As4CrFe2Mo (No. 6) was studied in PBEsol+DMFT, where its maximum dynamically screened moment of a d shell in the paramagnetic state equals 2.440 Bohr magnetons and its highest instantaneous on-site magnetic moment of the d electrons equals 2.962 Bohr magnetons.

Within PBEsol+DMFT, Fe2GeLa (No. 194) is found to have a maximum dynamically screened moment of a d shell in the paramagnetic state of 1.047 Bohr magnetons, a highest instantaneous on-site magnetic moment of the d electrons of 1.984 Bohr magnetons and a quasiparticle mass enhancement factor m*/mb of 2.624.

Within PBEsol+DMFT, CuFeNi2Pt (No. 8) (R3m ordered phase, 40% dissimilar pairs) is found to have a maximum dynamically screened moment of a d shell in the paramagnetic state of 2.361 Bohr magnetons and a highest instantaneous on-site magnetic moment of the d electrons of 2.662 Bohr magnetons.

IrRhW2 (No. 123) was studied in PBEsol+DMFT, where its maximum dynamically screened moment of a d shell in the paramagnetic state equals 0.033 Bohr magnetons, its highest instantaneous on-site magnetic moment of the d electrons equals 1.263 Bohr magnetons and its quasiparticle mass enhancement factor m*/mb equals 1.021.

O6RuTaTi (No. 102) ((001)-plane biaxial strain: -1%) was studied in PBEsol+DMFT, where its maximum dynamically screened moment of a d shell in the paramagnetic state equals 0.912 Bohr magnetons and its highest instantaneous on-site magnetic moment of the d electrons equals 1.411 Bohr magnetons.

HfRhCoGa (F-43m) was studied in PBEsol+DMFT, where its maximum dynamically screened moment of a d shell in the paramagnetic state equals 0.576 Bohr magnetons, its highest instantaneous on-site magnetic moment of the d electrons equals 1.483 Bohr magnetons and its quasiparticle mass enhancement factor m*/mb equals 1.772.

Within PBEsol+DMFT, BaRh2Zn (No. 12) is found to have a maximum dynamically screened moment of a d shell in the paramagnetic state of 0.107 Bohr magnetons, a highest instantaneous on-site magnetic moment of the d electrons of 1.099 Bohr magnetons and a quasiparticle mass enhancement factor m*/mb of 1.234.

Within PBEsol+DMFT, RhSbTe (No. 31) is found to have a maximum dynamically screened moment of a d shell in the paramagnetic state of 0.000 Bohr magnetons, a highest instantaneous on-site magnetic moment of the d electrons of 1.137 Bohr magnetons and a quasiparticle mass enhancement factor m*/mb of 1.040.

AlTi2 (No. 140) was studied in PBEsol+DMFT, where its maximum dynamically screened moment of a d shell in the paramagnetic state equals 0.222 Bohr magnetons, its highest instantaneous on-site magnetic moment of the d electrons equals 1.675 Bohr magnetons and its quasiparticle mass enhancement factor m*/mb equals 1.215.

A slab cut parallel to the (001) plane of Co2Pt (thickness ~11 Å, Rh replacing the outermost Co atoms) was studied in PBEsol+DMFT, where its maximum dynamically screened moment of a d shell in the paramagnetic state equals 1.054 Bohr magnetons, its highest instantaneous on-site magnetic moment of the d electrons equals 1.722 Bohr magnetons and its quasiparticle mass enhancement factor m*/mb equals 2.310.

MnSe4Si (No. 12) was studied in PBEsol+DMFT, where its maximum dynamically screened moment of a d shell in the paramagnetic state equals 3.131 Bohr magnetons and its highest instantaneous on-site magnetic moment of the d electrons equals 3.368 Bohr magnetons.

Within PBEsol+DMFT, CCoEr (No. 131) is found to have a maximum dynamically screened moment of a d shell in the paramagnetic state of 0.590 Bohr magnetons, a highest instantaneous on-site magnetic moment of the d electrons of 1.528 Bohr magnetons and a quasiparticle mass enhancement factor m*/mb of 2.112.

Within PBEsol+DMFT, CdCo2NNi (No. 123) is found to have a maximum dynamically screened moment of a d shell in the paramagnetic state of 0.871 Bohr magnetons, a highest instantaneous on-site magnetic moment of the d electrons of 1.555 Bohr magnetons and a quasiparticle mass enhancement factor m*/mb of 3.063.

Within PBEsol+DMFT, CoNi16Ru (No. 12) is found to have a maximum dynamically screened moment of a d shell in the paramagnetic state of 1.426 Bohr magnetons, a highest instantaneous on-site magnetic moment of the d electrons of 1.791 Bohr magnetons and a quasiparticle mass enhancement factor m*/mb of 2.392.

HfTi2N3 (P21/m) was studied in PBEsol+DMFT, where its maximum dynamically screened moment of a d shell in the paramagnetic state equals 0.123 Bohr magnetons, its highest instantaneous on-site magnetic moment of the d electrons equals 1.450 Bohr magnetons and its quasiparticle mass enhancement factor m*/mb equals 1.172.

Within PBEsol+DMFT, P substituting for N (site 5 of 7) in Hf3Zr3TiN7 (I4mm) (14.3% P) is found to have a maximum dynamically screened moment of a d shell in the paramagnetic state of 0.113 Bohr magnetons and a highest instantaneous on-site magnetic moment of the d electrons of 1.410 Bohr magnetons.

Within PBEsol+DMFT, HfTiI5Br (Cm) (1 + 1 superlattice) is found to have a maximum dynamically screened moment of a d shell in the paramagnetic state of 1.632 Bohr magnetons and a highest instantaneous on-site magnetic moment of the d electrons of 1.971 Bohr magnetons.

Within PBEsol+DMFT, B2 GaRh is found to have a maximum dynamically screened moment of a d shell in the paramagnetic state of 0.048 Bohr magnetons, a highest instantaneous on-site magnetic moment of the d electrons of 1.171 Bohr magnetons and a quasiparticle mass enhancement factor m*/mb of 1.089.

Within PBEsol+DMFT, AgCo3Ru3 (No. 107) is found to have a maximum dynamically screened moment of a d shell in the paramagnetic state of 1.002 Bohr magnetons, a highest instantaneous on-site magnetic moment of the d electrons of 1.671 Bohr magnetons and a quasiparticle mass enhancement factor m*/mb of 2.109.

Within PBEsol+DMFT, Fe2PdPt (No. 123) is found to have a maximum dynamically screened moment of a d shell in the paramagnetic state of 2.739 Bohr magnetons and a highest instantaneous on-site magnetic moment of the d electrons of 2.908 Bohr magnetons.

CrPt9Ti2 (No. 123) ((110)-plane biaxial strain: -3%) was studied in PBEsol+DMFT, where its maximum dynamically screened moment of a d shell in the paramagnetic state equals 3.769 Bohr magnetons and its highest instantaneous on-site magnetic moment of the d electrons equals 3.951 Bohr magnetons.

Within PBEsol+DMFT, GeNi5 (No. 12) is found to have a maximum dynamically screened moment of a d shell in the paramagnetic state of 0.225 Bohr magnetons, a highest instantaneous on-site magnetic moment of the d electrons of 1.025 Bohr magnetons and a quasiparticle mass enhancement factor m*/mb of 1.793.

A neutral Sc vacancy in ScNbSi (P4/nmm) (24-atom cell) was studied in PBEsol+DMFT, where its maximum dynamically screened moment of a d shell in the paramagnetic state equals 0.092 Bohr magnetons and its highest instantaneous on-site magnetic moment of the d electrons equals 1.722 Bohr magnetons.

NbVBr6 (Fm-3m) was studied in PBEsol+DMFT, where its maximum dynamically screened moment of a d shell in the paramagnetic state equals 2.939 Bohr magnetons and its highest instantaneous on-site magnetic moment of the d electrons equals 3.041 Bohr magnetons.